Simulation summary

crystal, space group, theory, remark, result
SnTiSi₂O₇, C2, MS-PBEl, -, unit-cell volume (22 atoms) 266.1 Å³; volume per atom 12.10 Å³
Ta3Nb2Au, P4/mmm, SevenNet-l3i5 (machine-learned potential), doubtful: it relaxed to a cell whose proportions differ from the given one's by over 8%, unit-cell volume (6 atoms) 109.9 Å³
PbPtO₄, I4₁md, SevenNet-l3i5 (machine-learned potential), -, conventional cell volume (24 atoms) 315.0 Å³; volume per atom 13.12 Å³
Mg2SnO4, Cmc21, SevenNet-0 (machine-learned potential), -, unit cell volume (Z = 4) 309.4 Å³
NbWMo₄, Cmmm, DFT-PBEsol, -, volume of the conventional unit cell 188.3 Å³; number of formula units Z 2
1T-zirconium disulphide, P-3m1, B3LYP, it relaxed far from the starting structure, volume of the unit cell (3 atoms) 109.1 Å³
Mg6S3SeTe2, Pmm2, DFT-PBEsol, -, unit cell volume 316.2 Å³; number of atoms in the cell 12
CSi3Ge4, P3m1, DFT-r2SCAN, -, volume of the unit cell (8 atoms) 151.8 Å³; volume per atom 18.98 Å³
Y2CaS4, Fd-3m, PET-OMAD-S+D3(BJ) (machine-learned potential), -, conventional cell volume (56 atoms) 1423 Å³
Th₂CO₂, P-3m1, DFT-r2SCAN, -, cell volume V (Z = 1) 83.45 Å³
In₄S₄TeSe, Cm, HSE06+D3, -, cell volume 504.4 Å³; number of formula units Z 2; volume per atom 25.22 Å³
InGaP₂, P3m1, MS2, -, unit cell volume 92.43 Å³; number of formula units Z 1